DFT results

In3Pd2RuMg3 [P-62m] / DFT (r2SCAN) / 5p orbital population per In atom (occupied states) 2.5 / mean energy of the filled indium 5p states measured from the Fermi level -2.98 eV
TaMg2N3 [Cmc2_1] / hybrid DFT (HSE06) / calculated minimum direct energy gap 4.33 eV / calculated band-gap energy (incl. SOC) 4.14 eV
Tl2TeSe2 [C2/c] / r2SCAN+rVV10 / volume per atom 30 A^3/atom
Sn3Rh6SrSi [P-6m2] / DFT (r2SCAN) / Sr 4d PDOS at EF (states/eV/Sr atom) 0.24 / Rh 4d PDOS at EF (states/eV/Rh atom) 0.75 / Sn 5s PDOS at EF (states/eV/Sn atom) 0.031 / Sn 5p PDOS at EF (states/eV/Sn atom) 0.19 / Si 3p PDOS at EF (states/eV/Si atom) 0.12
Ni13Fe2O16 [C2/m], (021) surface / DFT (r2SCAN) / surface energy 1.6 J/m²
orthorhombic lanthanum orthoferrite / r2SCAN+U / La RMS displacement per axis at 298 K 0.073 Å / Fe RMS displacement per axis at 298 K 0.062 Å / O RMS displacement per axis at 298 K 0.083 Å
NiCoAs (110) [F-43m], 5.7 Å slab / hybrid DFT (HSE06) (remark: doubtful) / workfunction 4.6 eV
Zn3Al [I4/mmm] / PET-OMat-S (machine-learned potential) / lowest Γ-point phonon frequency excluding acoustic modes (imaginary reported as negative) 103.3 cm⁻¹
HgNa2K2P2 [R-3m] / r2SCAN+rVV10 shifted to the HSE06 gap / calculated absorption onset relative to the band gap 0.41 eV / direct absorption onset at α = 10 μm⁻¹ 2.64 eV / α at 589 nm (direct transitions only) 1.0 per μm / maximum theoretical PV efficiency for a 0.5-micrometer-thick absorber (direct absorption only) 18.9 %
SnCu2Sr2 [C2/c] / DFT (r2SCAN) / Cu quadrupolar coupling magnitude 44.0 MHz / frequency of the uppermost Cu NQR line 22.1 MHz / Vzz(Sn) 3.31 ×10²¹ V/m² / (Vxx − Vyy)/Vzz at the Sn site 0.14
NaZnPO4 (sodium zinc phosphate) [I-4] / DFT (r2SCAN) / energy above the hull (EAH) 9 meV per atom / atomisation energy per atom 4.74 eV per atom / volumetric mass density 3.17 g/cc
L12 Pt3Ti, T/K = 600 / DFT (r2SCAN) (remark: metallic, and in good metals electrons carry most of the heat; by r2SCAN, their part is 51 W/(m K) at 300 K; the lattice part leaves out scattering by electrons, so may be too high) / phonon thermal conductivity 2.9 W/mK / lattice contribution to thermal conductivity in the isotopically pure limit 2.9 W/mK / phonon thermal conductivity for a grain size of 100 nm 2.5 W/mK / lattice thermal diffusivity 1.1 mm²/s / constant-volume volumetric heat capacity ρc_v 2.72 MJ/(m³ K) / heat-capacity-weighted anharmonic phonon linewidth as a percentage of frequency 3.0